Calculated properties

Cs2CO3 (space group P21/c), neutral Cs vacancy (12-fold site), 24-atom cell / DFT (LDA) (remark: doubtful) / total spin moment per cell: 1 μB
Ba6PtS5 (space group C2/m), Cl substituting for S (site 3 of 3), 1 in 15 / AM05 / total spin moment per cell: 1 μB / largest local spin magnetic moment μ_spin: 0.015 μB
ZrGeO4 (space group I41/a), Bi substituting for Zr, 25% Bi / r2SCAN+D3(BJ)-ATM (remark: doubtful: the cells may be in different spin or electronic states, so their differences needn't come from the stated change) / total spin moment per cell: 0.954 μB
6H-zinc sulfide, Zr substitutional on Zn (site 3 of 3), site fraction 1/18 / DFT-PBEsol (remark: doubtful: the moment doesn't fit the electron count, so bands are partly filled on this k-mesh) / total spin moment per cell: 1.875 μB / largest local spin magnetic moment μ_spin: 0.986 μB
Zn3Ga2Ge3N8 (space group P-4), neutral Ge monovacancy (site 2 of 2), simulation box of 32 atoms / r2SCAN+D3(BJ) / total spin moment per cell: 4 μB / largest local spin magnetic moment μ_spin: 0.606 μB
TiAl2Cl8 (space group C2/c), neutral Al vacancy, 44-atom cell / r2SCAN+D3(BJ) / total spin moment per cell: 5 μB / largest local spin magnetic moment μ_spin: 1.562 μB
Ca3Cu2Zn2P4 (space group P-3m1), neutral Zn on the P site (4-fold site), simulation box of 44 atoms / N12-SX (remark: doubtful) / total spin moment per cell: 0.498 μB / largest local spin magnetic moment μ_spin: 0.027 μB
Na2ThF6 (space group P-31m), neutral Na vacancy, 27-atom cell / DFT-PBEsol / total spin moment per cell: 1 μB / largest local spin magnetic moment μ_spin: 0.070 μB
Mg2MoInO6 (space group R3), Ca substituting for Mg (site 1 of 2), 1 in 8 / PBE0-1/3 / total spin moment per cell: 4 μB / largest local spin magnetic moment μ_spin: 0.636 μB
SiSSe (space group P-1), As substitutional on S, site fraction 1/12 / r2SCAN+D3(BJ) / total spin moment per cell: 1 μB / largest local spin magnetic moment μ_spin: 0.387 μB
MgCoCrS4 (space group Imma), neutral Cr on the Co site, simulation box of 28 atoms / DFT-r2SCAN / total spin moment per cell: 15 μB / largest local spin magnetic moment μ_spin: 2.768 μB
BiIO4 (space group Pca21), P substitutional on O (site 2 of 4), site fraction 1/16 / r2SCAN+D3(BJ) / total spin moment per cell: 1 μB / largest local spin magnetic moment μ_spin: 0.462 μB